Ca3Ni2Ga4 (C2/m, No. 12) was studied in r²SCAN, where its field gradient Vzz (Ni) equals -2.26 ×10²¹ V/m², its field gradient's asymmetry (Ni) equals 0.65, its quadrupole coupling size (Ni) equals 8.84 MHz and its highest NQR line (Ni) equals 4.72 MHz.
A P vacancy defect in Sr3(BO3)P (P6_3/mmc, No. 194) was studied in HSE06, where its transition level above valence band (+2/+1) equals 0.88 eV, its transition level below conduction band (+2/+1) equals 2.03 eV, its transition level above valence band (+1/0) equals 2.64 eV and its transition level below conduction band (+1/0) equals 0.27 eV.
Within r²SCAN, RbLiTlF5 (C2/c, No. 15) is found to have an electrons per atom (filled shells, F 2p) of 5.7 and a band centre from the valence band top (filled shells, F 2p) of -1.12 eV.
Within r²SCAN+SOC, conduction electrons in Cd2ZnSe3 (Imm2, No. 44) is found to have a Seebeck coefficient at 600 K (doping 1e+18 per cm³) of -303 μV/K and a Seebeck coefficient at 600 K (doping 1e+19 per cm³) of -131 μV/K.
Within r²SCAN, Mn5Ru6Ga (Cmmm) is found to have a computed band gap of 0.00 eV.
Within r²SCAN+U, FeSnF6 (P-1, No. 2) is found to have a bulk over shear modulus of 1.13, a longitudinal sound speed of 3.38 km/s, a transverse sound speed of 2.16 km/s, a mean sound speed of 2.37 km/s, a Debye temperature of 295 K and a minimum lattice thermal conductivity of 0.75 W/(m K).
Within r²SCAN, a (010) slab of Cu2GeO3 (Cc, No. 9) (top layer O, then Cu) is found to have a surface energy of 0.15 J/m².
Within LC-ωPBE, VRuTaO6 (P4_2nm, No. 102) (remark: doubtful) is found to have a net moment of 0.00 μB per atom.
Within r²SCAN, Hf6AuAs2 (P-62m, No. 189) is found to have a states at Fermi level with spin-orbit coupling of 0.49 per eV per atom.
Fe3Sn2 (Pnma) was studied in r²SCAN, where its net spin moment (with spin-orbit coupling) equals 7.49 μB per formula unit.
LaAg2Sn2 (C2/m, No. 12) was studied in r²SCAN, where its mean interband ε2 from 800 to 2500 nm equals 28.
A (010) slab of krauskopfite (BaSi2O4(OH)2·2H2O) (top layer H (out of O2H), then H, OH, O, H, SiOH, 2 O (out of O2H) and BaO, from the bulk band edges) was studied in HSE06, where its surface ionization energy equals 7.67 eV.